We ran r²SCAN+rVV10 on orthorhombic YPdGeSi [No. 63] and found that its unit cell volume is 296.0 Å³ and its number of atoms in the cell is 16.